We ran r²SCAN on Au5Zn4 (P63/mcm) and found that its real part ε1 of the complex permittivity for 633 nm light is -18 and its imaginary part of the dielectric constant at a wavelength of 633 nm is 14.

We ran r²SCAN on Ag3Ca4Ga (Pmm2) and found that its real part ε1 of the complex permittivity for 633 nm light is -9.0 and its imaginary part of the dielectric constant at a wavelength of 633 nm is 9.4.

When Sc6FeSn2 (P-62m) is calculated with r²SCAN, the real part ε1 of the complex permittivity for 633 nm light is 2.0 and the imaginary part of the dielectric constant at a wavelength of 633 nm is 14.

We ran r²SCAN on Pt2SiY (Pnma) and found that its real part ε1 of the complex permittivity for 633 nm light is 6.2 and its imaginary part of the dielectric constant at a wavelength of 633 nm is 20.

We ran r²SCAN on CaMg3 (P63/mmc) and found that its real part ε1 of the complex permittivity for 633 nm light is -17 and its imaginary part of the dielectric constant at a wavelength of 633 nm is 7.9.

We ran r²SCAN on CaPd4Sb3Sr2 (P-4m2) and found that its real part ε1 of the complex permittivity for 633 nm light is 0.19 and its imaginary part of the dielectric constant at a wavelength of 633 nm is 11.

When Ca2P3Pd (Fmmm) is calculated with r²SCAN, the real part ε1 of the complex permittivity for 633 nm light is 8.4 and the imaginary part of the dielectric constant at a wavelength of 633 nm is 10.

When Heusler FeRu2Sn is calculated with r²SCAN, the real part ε1 of the complex permittivity for 633 nm light is 14 and the imaginary part of the dielectric constant at a wavelength of 633 nm is 27.

We ran r²SCAN on Al4Ba3Zn2 (C2/m) and found that its real part ε1 of the complex permittivity for 633 nm light is 3.5 and its imaginary part of the dielectric constant at a wavelength of 633 nm is 16.

When MgRuSn (Fdd2) is calculated with r²SCAN, the real part ε1 of the complex permittivity for 633 nm light is 11 and the imaginary part of the dielectric constant at a wavelength of 633 nm is 21.

We ran r²SCAN on Pt2Sn (I4/mmm) and found that its real part ε1 of the complex permittivity for 633 nm light is -3.2 and its imaginary part of the dielectric constant at a wavelength of 633 nm is 15.

When Al2IrPdSn2Y3 (Amm2) is calculated with r²SCAN, the real part ε1 of the complex permittivity for 633 nm light is 5.3 and the imaginary part of the dielectric constant at a wavelength of 633 nm is 16.

When BaMg11 (I41/amd) is calculated with r²SCAN, the real part ε1 of the complex permittivity for 633 nm light is -24 and the imaginary part of the dielectric constant at a wavelength of 633 nm is 17.

We ran r²SCAN on AgAu3Sc4 (R-3m) and found that its real part ε1 of the complex permittivity for 633 nm light is -2.9 and its imaginary part of the dielectric constant at a wavelength of 633 nm is 6.2.

We ran r²SCAN on Chevrel-phase BiMo6Se8 and found that its real part ε1 of the complex permittivity for 633 nm light is 15 and its imaginary part of the dielectric constant at a wavelength of 633 nm is 9.7.

When OTi4 (Pmmm) is calculated with r²SCAN, the real part ε1 of the complex permittivity for 633 nm light is 2.6 and the imaginary part of the dielectric constant at a wavelength of 633 nm is 28.

When HfPZr (Pnma) is calculated with r²SCAN, the real part ε1 of the complex permittivity for 633 nm light is 2.8 and the imaginary part of the dielectric constant at a wavelength of 633 nm is 21.

We ran r²SCAN on CeH3Ir (Cmcm) and found that its real part ε1 of the complex permittivity for 633 nm light is 8.0 and its imaginary part of the dielectric constant at a wavelength of 633 nm is 9.6.

When Cu2FePt5 (I4/mmm) is calculated with r²SCAN, the real part ε1 of the complex permittivity for 633 nm light is -12 and the imaginary part of the dielectric constant at a wavelength of 633 nm is 31.

We ran r²SCAN on Ca2Pt3Si4Zr (P-4m2) and found that its real part ε1 of the complex permittivity for 633 nm light is -2.9 and its imaginary part of the dielectric constant at a wavelength of 633 nm is 20.

We ran r²SCAN on Lu4Zn5Ge6 (Cmc21) and found that its real part ε1 of the complex permittivity for 633 nm light is 17 and its imaginary part of the dielectric constant at a wavelength of 633 nm is 23.

When CuFeGaIr (F-43m) is calculated with r²SCAN, the real part ε1 of the complex permittivity for 633 nm light is -1.1 and the imaginary part of the dielectric constant at a wavelength of 633 nm is 17.

We ran r²SCAN on GePRu2Y (I4mm) and found that its real part ε1 of the complex permittivity for 633 nm light is 6.9 and its imaginary part of the dielectric constant at a wavelength of 633 nm is 13.

When ScGe (Pnma) is calculated with r²SCAN, the real part ε1 of the complex permittivity for 633 nm light is 7.8 and the imaginary part of the dielectric constant at a wavelength of 633 nm is 15.